Simulation summary

We ran DFT (r2SCAN) on In substituting for Ga at the Au(001)/GaAs(001) interface (areal density 0.78 × 10¹⁴ cm⁻²) (remark: an idealized interface; this method failed its lab check on Si and Ge) and found that its E<sub>seg</sub> (relative to bulk GaAs) is -0.30 eV and its ΔΦ<sub>Bn</sub> (doped − undoped) is 0.01 eV. When an O vacancy defect in Se<sub>2</sub>O<sub>5</sub> (diselenium pentoxide) (#14) (4e Wyckoff site, (x, y, z) = (0.21, 0.61, 0.88)) is calculated with r2SCAN+rVV10 with HSE06 band edges (remark: From another starting structure this defect rearranged the whole cell, so a lower form exists, its energies are upper limits, and its levels may be wrong), the transition level (-2/0) above E<sub>v</sub> is 2.74 eV and the transition level (-2/0) below E<sub>c</sub> is 1.94 eV. We ran DFT (r2SCAN) on the (111) surface of Hf<sub>2</sub>TcCo (#225) and found that its specific surface energy is 2.63 J/m^2. When MgMnF<sub>6</sub> (#148) is calculated with r2SCAN+rVV10, the calculated density is 3.56 g/cm3, the E<sub>hull</sub> (compound itself excluded from the hull) is -80 meV/atom and the E<sub>coh</sub> is 4.49 eV/atom. Measurements on it find a density of 3.39 g/cm³ (LiSbF6 type, X-ray density). When Cu<sub>2</sub>InSeS<sub>2</sub> (#9) is calculated with DFT (r2SCAN), the mean Bader charge on copper atoms is 0.55 e, the mean Bader charge on indium atoms is 1.25 e, the mean Bader charge on selenium atoms is -0.65 e and the mean Bader charge on sulfur atoms is -0.85 e. We ran r2SCAN+U on Cu<sub>3</sub>VO<sub>4</sub> (copper(I) orthovanadate) (#8) (spin-unpolarized) and found that its formation energy is -1.34 eV/atom. When Ti2VMo2 (R-3m) is calculated with DFT (r2SCAN), the compression modulus is 170 GPa. We ran r2SCAN+rVV10 shifted to the HSE06 gap on Cs<sub>2</sub>PaIBr<sub>5</sub> (#107) and found that its refractive index extrapolated to infinite wavelength is 1.77, its ion-clamped dielectric constant is 3.14, its refractive index at a wavelength of 589 nm is 1.80, its long-wavelength birefringence is 0.017, its 589 nm birefringence is 0.021 and its ν<sub>d</sub> is 37. When C substituting for Si at the TiN(001)/Si(001) interface (areal density 1.35 × 10¹⁴ cm⁻²) is calculated with DFT (r2SCAN) (remark: an idealized interface; this method failed its lab check), the n-type SBH is 0.38 eV and the barrier height for hole injection from the contact is 0.40 eV. We ran DFT-PBEsol on Sc8C3OS4 (R-3m) and found that its formation energy is -1.73 eV/atom. We ran a calculation of effective masses (r2SCAN on HSE06's structure, without spin-orbit coupling) on Ag<sub>3</sub>CuS<sub>2</sub> (#88) and found that its electron density-of-states effective mass is 0.44 mₑ, its DOS effective mass m<sub>d</sub>* for holes is 6.27 mₑ, its mean hole effective mass m<sub>h</sub>* is 1.46 mₑ, its minimum energy separation to the next conduction band for states near the CBM is 0.18 eV, its electron effective mass in the lightest direction is 0.43 mₑ and its largest principal value of the conduction-band effective mass tensor is 0.49 mₑ. When a-Zn–Sn–O (31 at.% Zn, 12.7 at.% Sn and 56.3 at.% O) is calculated with r2SCAN+rVV10 (remark: a learned potential made the glass; this method failed its lab check; its conductivities tend to be low), the κ<sub>AF</sub> at 600 K is 0.914 W/m-K. We ran r2SCAN+rVV10 on BaHf<sub>4</sub>S<sub>8</sub> (#166) and found that its C<sub>11</sub> is 126 GPa, its C<sub>12</sub> is 27.9 GPa, its C<sub>13</sub> is 19.1 GPa, its C<sub>33</sub> is 55.0 GPa, its C<sub>44</sub> is 17.4 GPa and its C<sub>14</sub> is -7.4 GPa. We ran HSE06 + SOC on AlP0.1875Sb0.8125/Hg0.0625Mg0.9375Se on InAs(110) (remark: this method failed a lab check: barrier for electrons) and found that its E<sub>c</sub>(Hg<sub>0.0625</sub>Mg<sub>0.9375</sub>Se) - E<sub>c</sub>(AlP<sub>0.1875</sub>Sb<sub>0.8125</sub>) is -0.538 eV. When the (100) surface of GaCrSnO<sub>6</sub> (#102) (top layer 3 O, then GaCrSn) is calculated with DFT (r2SCAN), the scalar surface stress ½ Tr f (positive if tensile) is 0.0 N/m. When La2TiPd3Ge4 (P-4m2) is calculated with hybrid DFT (HSE06), the computed bandgap is 0.00 eV.